DFT results

Calculations on Sc₂VTe₄ (scandium vanadium telluride) in #8 with r2SCAN+rVV10 yield a square root of the a-axis mean-square displacement of Te at 298 K of 0.094 Å, a √⟨u_b²⟩ of Te at 298 K of 0.092 Å and a Te c-axis RMS displacement at 298 K of 0.091 Å.
Calculations on intermetallic MoRh in #123 with OFR2 yield a density of electronic states g(E) within roughly 0.2 eV on either side of the Fermi level of 0.512 states/eV per atom and a Fermi velocity averaged over the Fermi surface of 7.308 10⁵ m/s.
Calculations on intermetallic YRh₄ZnGa₂ in #123 with r2SCAN meta-GGA yield a principal component of the electric field gradient at the yttrium site of 1.46 ×10²¹ V/m², an electric field gradient asymmetry η at the yttrium nucleus of 0.00, a principal component of the electric field gradient at the rhodium site of -2.74 ×10²¹ V/m², an electric field gradient asymmetry η at the rhodium nucleus of 0.37, a principal component of the electric field gradient at the zinc site of 0.23 ×10²¹ V/m² and an electric field gradient asymmetry η at the zinc nucleus of 0.00.
Calculations on Ta₂Mo₂O₁₁ (tantalum molybdenum oxide) in #166 with r2SCAN+rVV10 yield an E_hull of 16 meV/atom, a crystal binding energy relative to isolated atoms of 6.56 eV per atom, a calculated density of 5.30 g/cm³ and an E_form (SOC) of -2.559 eV per atom.